Simulation summary

When amorphous In37Hf25Ga20Zn18 oxide is calculated with r2SCAN+rVV10 (remark: a learned potential made the glass), the harmonic specific heat at 500 K is 0.416 J/(g K) and the harmonic specific heat at 600 K is 0.428 J/(g K).

When amorphous Si54B40Li6 oxide is calculated with r2SCAN+rVV10 (remark: a learned potential made the glass), the harmonic specific heat at 100 K is 0.293 J/(g K), the harmonic specific heat at 150 K is 0.448 J/(g K), the harmonic specific heat at 200 K is 0.583 J/(g K), the harmonic specific heat at 250 K is 0.700 J/(g K), the harmonic specific heat at 300 K is 0.800 J/(g K) and the harmonic specific heat at 400 K is 0.960 J/(g K).

We ran r2SCAN+rVV10 on glassy Al0.74Y0.16B0.1OxNy (N/(N+O) = 0.49) (remark: a learned potential made the glass) and found that its harmonic specific heat at 500 K is 0.853 J/(g K) and its harmonic specific heat at 600 K is 0.899 J/(g K).

When glassy Ti0.9Si0.1O2 is calculated with r2SCAN+rVV10 (remark: a learned potential made the glass), the harmonic specific heat at 100 K is 0.242 J/(g K), the harmonic specific heat at 150 K is 0.395 J/(g K), the harmonic specific heat at 200 K is 0.519 J/(g K), the harmonic specific heat at 250 K is 0.613 J/(g K), the harmonic specific heat at 300 K is 0.684 J/(g K) and the harmonic specific heat at 400 K is 0.778 J/(g K).

When amorphous Si63La37 oxynitride with 30% N is calculated with r2SCAN+rVV10 (remark: a learned potential made the glass), the harmonic specific heat at 500 K is 0.572 J/(g K) and the harmonic specific heat at 600 K is 0.602 J/(g K).

When glassy Hf0.52Al0.48OxNy (N/(N+O) = 0.5) is calculated with r2SCAN+rVV10 (remark: a learned potential made the glass), the harmonic specific heat at 500 K is 0.408 J/(g K) and the harmonic specific heat at 600 K is 0.426 J/(g K).

When glassy Si0.65Al0.18Ti0.11Zr0.06O1.91 is calculated with r2SCAN+rVV10 (remark: a learned potential made the glass), the harmonic specific heat at 500 K is 0.905 J/(g K) and the harmonic specific heat at 600 K is 0.960 J/(g K).

We ran r2SCAN+rVV10 on glassy Si0.66Ba0.34O1.66 (remark: a learned potential made the glass) and found that its harmonic specific heat at 500 K is 0.597 J/(g K) and its harmonic specific heat at 600 K is 0.628 J/(g K).

When non-crystalline Fe67Hf13Si20 is calculated with DFT (r2SCAN) (remark: a learned potential made the glass), the harmonic specific heat at 100 K is 0.196 J/(g K), the harmonic specific heat at 150 K is 0.267 J/(g K), the harmonic specific heat at 200 K is 0.305 J/(g K), the harmonic specific heat at 250 K is 0.328 J/(g K), the harmonic specific heat at 300 K is 0.341 J/(g K) and the harmonic specific heat at 400 K is 0.356 J/(g K).

We ran DFT (r2SCAN) on non-crystalline B33Fe62Ni5 (remark: a learned potential made the glass) and found that its harmonic specific heat at 100 K is 0.223 J/(g K), its harmonic specific heat at 150 K is 0.334 J/(g K), its harmonic specific heat at 200 K is 0.409 J/(g K), its harmonic specific heat at 250 K is 0.459 J/(g K), its harmonic specific heat at 300 K is 0.493 J/(g K) and its harmonic specific heat at 400 K is 0.535 J/(g K).

We ran r2SCAN+rVV10 on amorphous Zr35Al27Ti21Si17 oxide (remark: a learned potential made the glass) and found that its harmonic specific heat at 100 K is 0.208 J/(g K), its harmonic specific heat at 150 K is 0.337 J/(g K), its harmonic specific heat at 200 K is 0.443 J/(g K), its harmonic specific heat at 250 K is 0.526 J/(g K), its harmonic specific heat at 300 K is 0.590 J/(g K) and its harmonic specific heat at 400 K is 0.676 J/(g K).

When non-crystalline B17Fe67P16 is calculated with DFT (r2SCAN) (remark: a learned potential made the glass), the harmonic specific heat at 500 K is 0.530 J/(g K) and the harmonic specific heat at 600 K is 0.539 J/(g K).